compound & symmetry & case & method & result \\
\hline
A-site-ordered perovskite YCu$_3$Co$_4$O$_{12}$ & - & evaluated at temperature T = 300 K & r2SCAN+U & isotopically pure lattice thermal conductivity 22 W/(m K); isochoric heat capacity 3.28 MJ/(m³ K); heat capacity weighted anharmonic linewidth percent of frequency 1.8; cubic forces at classical thermal displacements percent of harmonic 13 \\
TlNiPaS3 & Cmcm & - & DFT-r2SCAN & field gradient Vzz (Tl) 3.72 ×10²¹ V/m²; field gradient's asymmetry (Tl) 0.95; field gradient Vzz (Ni) 1.87 ×10²¹ V/m²; field gradient's asymmetry (Ni) 0.14; quadrupole coupling size (Ni) 7.34 MHz; highest NQR line (Ni) 3.68 MHz \\
Li3(NH)(NH2) & Pm & - & r2SCAN + spin-orbit coupling & valence spin splitting 0.00 meV; conduction spin splitting 0.00 meV \\
TaSe$_5$ & No. 63 & - & r2SCAN+rVV10 & electrons per atom (filled shells, Ta 5d) 3.9; electrons per atom (filled shells, Se 4p) 4.2; band centre from the Fermi level (filled shells, Se 4p) -4.20 eV \\